CaBe$_{5}$P$_{4}$ (space group P$\bar{3}$m1, trigonal) was studied in r²SCAN, where its m$_{e}$* equals 0.50 m_e.
Within r2SCAN+rVV10, Tl2CdSe4 (space group I-4) is found to have a m$_{e}$* of 0.09 m_e.
SnCd$_{4}$Te$_{5}$ (space group R3m, rhombohedral) was studied in PBEsol, where its m$_{e}$* equals 0.14 m_e.
HfMoO$_{4}$ (space group C2/m, monoclinic) was studied in r2SCAN+U, where its m$_{e}$* equals 2.70 m_e.
YCuTeS (space group R$\bar{3}$m, rhombohedral) was studied in r²SCAN, where its m$_{e}$* equals 0.70 m_e.
Na$_{2}$SnMg$_{2}$Te$_{4}$ (space group C2/m, monoclinic) was studied in r²SCAN, where its m$_{e}$* equals 0.52 m_e.
SnPbCd$_{2}$Br$_{4}$I$_{4}$ (space group P$\bar{1}$, triclinic) was studied in rVV10 (remark: doubtful: it relaxed to a cell whose proportions differ from the given one's by over 8%), where its m$_{e}$* equals 0.32 m_e.
Sr$_{2}$FePaO$_{6}$ (space group Fm$\bar{3}$m, cubic) was studied in r2SCAN+U, where its m$_{e}$* equals 5.50 m_e.
Within r2SCAN+U+rVV10, Rb2MnBrCl5 (space group I4mm) is found to have a m$_{e}$* of 1.50 m_e.
Within rev-vdW-DF2, SnSiSe$_{4}$ (space group I$\bar{4}$, tetragonal) (remark: doubtful) is found to have a m$_{e}$* of 0.53 m_e.
MgCuInTe$_{3}$ (space group Cm, monoclinic) was studied in PBEsol, where its m$_{e}$* equals 0.07 m_e.
Within r2SCAN+D3(BJ), nitrogen (space group P6$_{3}$/mmc, hexagonal) (+1% (0001) biaxial strain) is found to have a m$_{e}$* of 1.65 m_e.
Within PBEsol, CaPbSSe (space group R3m, rhombohedral) is found to have a m$_{e}$* of 0.22 m_e.
Within r2SCAN+U+rVV10, Fe$_{7}$Sb$_{10}$O$_{18}$Cl$_{8}$ (space group P$\bar{1}$, triclinic) is found to have a m$_{e}$* of 1.90 m_e.
SrCdCr2O8 (space group I-4m2) was studied in SCAN+rVV10 (remark: doubtful), where its m$_{e}$* equals 5.25 m_e.
Pb$_{2}$TmSbO$_{6}$ (space group C2/m, monoclinic) was studied in r²SCAN, where its m$_{e}$* equals 0.37 m_e.